Calculated properties

Sc2Ir6B(111) surface [Fm-3m, cubic], 4.6 Å film by DFT (PBEsol) → density of states within about 0.2 eV of the Fermi level 0.671 states/eV per atom
Hf2AuCu [P4/mmm] by HSE06 hybrid DFT → density of states within about 0.2 eV of the Fermi level 0.801 states/eV per atom, mean Fermi velocity 3.072 10⁵ m/s
Ti2Ru3In [P4/mmm] by r2SCAN+rVV10 → density of states within about 0.2 eV of the Fermi level 0.460 states/eV per atom
MnFeAl2(110) surface [Cmcm, orthorhombic], 8.1 Å film by r2SCAN meta-GGA → density of states within about 0.2 eV of the Fermi level 0.646 states/eV per atom, spin polarisation near the Fermi level -29.67 %, largest spin moment on one atom 3.380 μB
MgLaCu2 [Fm-3m, cubic], +1.2% biaxial strain in the (111) plane by DFT-LDA → density of states within about 0.2 eV of the Fermi level 0.735 states/eV per atom, mean Fermi velocity 4.154 10⁵ m/s, mean in-plane stress, positive in tension 0.531 GPa
Cr3Al [Pm-3n, cubic] by BEEF-vdW → density of states within about 0.2 eV of the Fermi level 0.745 states/eV per atom, shear modulus (Hill average) 121.2 GPa, Young's modulus (Hill average) 304.7 GPa, elastic constant C11 410.9 GPa, elastic constant C12 108.2 GPa, elastic constant C44 104.4 GPa
Ca3LaGe2(110) surface [Pmc2_1, orthorhombic], 12.7 Å film by vdW-DF2 → density of states within about 0.2 eV of the Fermi level 0.511 states/eV per atom
Ag5Al4 [Immm], -1.2% biaxial strain in the (010) plane by DFT-LDA → density of states within about 0.2 eV of the Fermi level 0.348 states/eV per atom
CrMn2AlB4 [Pmmm, orthorhombic] by rSCAN → density of states within about 0.2 eV of the Fermi level 0.495 states/eV per atom
HfFe6Ir [P4/mmm], on the lattice of VFe6Ir by DFT (PBEsol) → density of states within about 0.2 eV of the Fermi level 0.794 states/eV per atom, spin polarisation near the Fermi level -2.85 %, largest spin moment on one atom 2.453 μB, orbital moment of the most magnetic element 0.069 μB
Ag2Te2S [C2/m, monoclinic] by N12 → density of states within about 0.2 eV of the Fermi level 0.471 states/eV per atom
MgLu3O [Pm-3m, cubic], on the lattice of MgLa3O by r2SCAN meta-GGA → density of states within about 0.2 eV of the Fermi level 0.706 states/eV per atom, Drude plasma energy (mean over directions) 3.327 eV, resistivity times mean free path, ρλ (mean over directions) 19.30 10⁻¹⁶ Ω m²
SrNiGeN [P4/nmm, tetragonal] by DFT (PBEsol) (remark: doubtful) → density of states within about 0.2 eV of the Fermi level 0.287 states/eV per atom
Ba2SrMg [P4/mmm, tetragonal], on the lattice of Ba2SrZn by r2SCAN+D3(BJ) → density of states within about 0.2 eV of the Fermi level 1.194 states/eV per atom
NbC [Cmcm, orthorhombic] by vdW-DF3-opt2 → density of states within about 0.2 eV of the Fermi level 0.368 states/eV per atom, mean Fermi velocity 5.427 10⁵ m/s
YGa [Cmcm, orthorhombic], -2% uniaxial strain along [100] by DFT (PBEsol) → density of states within about 0.2 eV of the Fermi level 0.910 states/eV per atom, mean Fermi velocity 2.906 10⁵ m/s, energy relative to the unstrained cell 2.210 meV/atom, uniaxial stress, positive in tension -1.355 GPa
YCu3P [P4mm, tetragonal] by DFT (PBEsol) → density of states within about 0.2 eV of the Fermi level 0.378 states/eV per atom, shear modulus (Hill average) 60.39 GPa, Young's modulus (Hill average) 156.7 GPa, elastic constant C11 209.5 GPa, elastic constant C12 72.54 GPa, elastic constant C13 104.1 GPa
HfAlN [P4/nmm] by BEEF-vdW → density of states within about 0.2 eV of the Fermi level 0.308 states/eV per atom, shear modulus (Hill average) 85.51 GPa, Young's modulus (Hill average) 211.6 GPa, elastic constant C11 321.3 GPa, elastic constant C12 138.0 GPa, elastic constant C13 74.85 GPa
PtAg3 [Pm-3m, cubic], +2% biaxial strain in the (111) plane, other dimensions held by r2SCAN+SOC → density of states within about 0.2 eV of the Fermi level 0.303 states/eV per atom, mean Fermi velocity 8.940 10⁵ m/s, energy relative to the unstrained cell 11.88 meV/atom, mean in-plane stress, positive in tension 5.381 GPa
AuGeTe4, (100) film, about 10 Å thick (on the ordered crystal's own axes), with Se for the outermost Te by DFT (PBEsol) (remark: doubtful) → density of states within about 0.2 eV of the Fermi level 0.450 states/eV per atom
Ge5C [I-4m2, tetragonal] by r2SCAN meta-GGA → density of states within about 0.2 eV of the Fermi level 0.065 states/eV per atom
Ru5Pt4Mn [P4/mmm, tetragonal], on the lattice of Fe5Pt4Mn by HSE06 hybrid DFT → density of states within about 0.2 eV of the Fermi level 0.932 states/eV per atom
PdCu2 [C2/m], +2.4% uniaxial strain along [100] by SOGGA → density of states within about 0.2 eV of the Fermi level 0.386 states/eV per atom, energy relative to the unstrained cell 2.530 meV/atom, uniaxial stress, positive in tension 2.685 GPa
NbO [Pm-3m, cubic], +1.5% uniaxial strain along [111] by r2SCAN meta-GGA → density of states within about 0.2 eV of the Fermi level 0.339 states/eV per atom, energy relative to the unstrained cell 2.571 meV/atom, uniaxial stress, positive in tension 4.586 GPa